PBEsol with the coupling to phonons run on Be2TiScGe2 (P63/mmc, hexagonal) finished: electronic specific heat coefficient γ = 7.88 mJ/(mol K²)
PBEsol with the coupling to phonons run on Ga2Mg (Cmcm, orthorhombic) finished: electronic specific heat coefficient γ = 5.11 mJ/(mol K²)
PBEsol with the coupling to phonons run on GaAgBa2 (Amm2, orthorhombic) finished: electronic specific heat coefficient γ = 13.52 mJ/(mol K²)
PBEsol with the coupling to phonons run on BaGe (Cmcm, orthorhombic) finished: electronic specific heat coefficient γ = 1.89 mJ/(mol K²)
PBEsol with the coupling to phonons run on Lu2LiS3 (Immm, orthorhombic) finished: electronic specific heat coefficient γ = 4.45 mJ/(mol K²)
PBEsol with the coupling to phonons run on WTi3C4 (R-3m, rhombohedral) finished: electronic specific heat coefficient γ = 7.71 mJ/(mol K²)
PBEsol with the coupling to phonons run on Rh6PaAs4 (P-6m2, hexagonal) finished: electronic specific heat coefficient γ = 27.70 mJ/(mol K²)
PBEsol with the coupling to phonons run on CoLaSi3 (I4mm, tetragonal) finished: electronic specific heat coefficient γ = 6.44 mJ/(mol K²)